Computed values

[HISS] Sr₂Sc₂O₅ (#12): unit cell volume = 262.1 Å³, number of formula units Z = 2
[r²SCAN] Ti₃SnC₂ MAX phase: volume of the conventional unit cell (12 atoms) = 159.2 Å³
[r²SCAN] Cr₃MoRu₂ (#166): conventional cell volume (hexagonal axes, 18 atoms) = 232.7 Å³, volume per atom = 12.93 Å³
[BEEF-vdW] PdPtAuCu₂ (#8): volume of the conventional unit cell (10 atoms) = 150.9 Å³
[r²SCAN] TaReOsAl (#216): unit-cell volume (Z = 4) = 240.8 Å³, volume per atom = 15.05 Å³
[PET-OMat-S (machine-learned potential)] Co₂Al₃ (#164): cell volume V = 68.33 Å³, number of atoms in the cell = 5, volume per atom = 13.67 Å³
[MACE-MPA-0 (machine-learned potential)] Ba₂AgCuBi₂ (#187): cell volume V = 194.0 Å³, number of formula units Z = 1
[Stillinger-Weber (force field)] Zn5S3SeTe (C2221): unit cell volume (40 atoms) = 885.0 Å³
[GGA-PBE] ordered CsI₀.₇₅Br₀.₂₅ (#229): unit cell volume (16 atoms) = 733.7 Å³, volume per atom = 45.85 Å³
[GGA-PBE] TiZrO4 (I-4m2): cell volume V = 157.6 Å³, number of formula units Z = 2
[r²SCAN+rVV10] zincblende magnesium telluride: unit cell volume (8 atoms) = 267.3 Å³, volume per atom = 33.41 Å³
[r²SCAN+rVV10] LaYRu (#107): volume of the unit cell = 161.3 Å³, number of atoms in the cell = 6, volume per atom = 26.89 Å³
[vdW-DF3-opt2] TaRe (#221): cell volume (Z = 1) = 32.23 Å³, volume per atom = 16.11 Å³
[GGA-PBEsol] LuBiO₂ (#166): volume of the conventional unit cell (hexagonal axes, 12 atoms) = 208.0 Å³
[GGA-PBE] PdPtGeSi (#31): volume of the unit cell = 127.6 Å³, number of atoms in the cell = 8
[MACE-MPA-0 (machine-learned potential)] AgPS₃ (#12): volume of the unit cell = 494.7 Å³, number of atoms in the cell = 20
[r²SCANh] PbBi₄Si₅O₁₈ (#6): volume of the conventional unit cell = 404.3 Å³, number of atoms in the cell = 28, volume per atom = 14.44 Å³
[MACE-MPA-0 (machine-learned potential)] Y2O3 (P-421c): cell volume V = 369.6 Å³, number of atoms in the cell = 20, volume per atom = 18.48 Å³
[GGA-PBE] SmCo₂C₂ (#70): volume of the unit cell (40 atoms) = 462.0 Å³
[PET-OMAD-S (machine-learned potential)] Pb₃Ge₁₁ (#160): volume of the conventional unit cell (hexagonal axes) = 1112 Å³, number of atoms in the cell = 42
[HSE] Cd₂SeTe (#156): volume of the conventional unit cell = 128.4 Å³, number of formula units Z = 1
[r²SCAN] Ag₂CrSi (#216): volume of the unit cell = 256.5 Å³, number of atoms in the cell = 16
[GGA-PBE] CsNaFe₂O₄ (#4): conventional cell volume = 272.6 Å³, number of formula units Z = 2
[r²SCAN] MoAl₄C₃ (#194): unit cell volume (16 atoms) = 213.4 Å³
[r²SCAN] CeV₄O₁₂ (#142): unit-cell volume (136 atoms) = 2093 Å³, volume per atom = 15.39 Å³
[r²SCAN] Ag₃Sn (#194): cell volume (Z = 2) = 151.0 Å³
[r²SCAN+rVV10] Ga₅As₅H₅IBr₄ (#31): unit cell volume (Z = 2) = 930.4 Å³
[PET-MAD-S 1.6 (machine-learned potential)] Ca2Pd2Al4SiGe (Amm2): volume of the unit cell = 376.6 Å³, number of formula units Z = 2, volume per atom = 18.83 Å³
[r²SCAN] BiTh2O2 (I4/mmm): conventional cell volume (10 atoms) = 211.8 Å³, volume per atom = 21.18 Å³
[GGA-PBE] potassium hexafluorotitanate (#164): conventional cell volume = 139.7 Å³, number of atoms in the cell = 9
[r²SCAN+D4] Si₃BrCl₆ (#148): unit-cell volume (hexagonal axes) = 1628 Å³, number of formula units Z = 6, volume per atom = 27.13 Å³
[GGA-PBE] LaLuCO (#160): unit-cell volume (hexagonal axes) = 200.9 Å³, number of atoms in the cell = 12